Computed values

1. TiOsP (P-62m): vdW-DF2 unit cell volume (9 atoms) 134.9 Å³, volume per atom 14.99 Å³
2. Ba₅OS₄ (I4): r2SCAN unit cell volume 619.8 Å³, number of formula units Z 2
3. rock-salt BaO: rigid-ion Morse (force field) unit cell volume 166.5 Å³, number of atoms in the cell 8, volume per atom 20.81 Å³
4. ordered Mo₀.₂₅W₀.₇₅ (Immm): SCAN+rVV10 unit cell volume (8 atoms) 124.6 Å³
5. Cu2HgSnSSe3 (Amm2): PET-OMat-S (machine-learned potential) unit cell volume (Z = 4) 792.5 Å³, volume per atom 24.77 Å³
6. Hf2SiGeO8 (I-4m2): MACE-MPA-0 (machine-learned potential) unit cell volume (24 atoms) 274.6 Å³
7. Pb3As2Te2S4 (R-3m): r²SCAN+rVV10 unit cell volume (hexagonal axes, Z = 3) 855.7 Å³, volume per atom 25.93 Å³
8. Pt₄CuAl₃ (Fmmm): PET-OMAD-S (machine-learned potential) unit cell volume 445.3 Å³, number of formula units Z 4
9. MgZr2N3Br (P4/mmm): PET-OMAD-S (machine-learned potential) unit cell volume (Z = 1) 98.62 Å³, volume per atom 14.09 Å³
10. Ti3VC3N (R3m): PET-MAD-S 1.6 (machine-learned potential) unit cell volume (hexagonal axes, Z = 3) 233.4 Å³, volume per atom 9.723 Å³
11. LaMoAsO (P4/nmm): r2SCAN unit cell volume 150.0 Å³, number of formula units Z 2, volume per atom 18.75 Å³
12. La₁₀Ag₈ZnCu (I4/mmm): PBEsol unit cell volume (40 atoms) 1037 Å³, volume per atom 25.93 Å³